formula & symmetry & theory & formation energy from the elements [eV per atom] \\
\hline
CuC2O2N2H10Cl2 & P-1 & r2SCAN+rVV10 & -0.35 \\
Ca$_{4}$Au$_{5}$Ge$_{3}$ & Pm & r2SCAN+rVV10 & -0.75 \\
Y2Pt2In & Immm & BEEF-vdW & -0.99 \\
WMo$_{2}$Al & Ama2 & DFT-PBEsol & -0.19 \\